[HSE06] monoclinic GaSiSn2Bi2 (Pm): unit cell volume (Z = 1) = 154.1 Å³
[PBEsol] awaruite (Ni3Fe): unit cell volume (Z = 1) = 42.39 Å³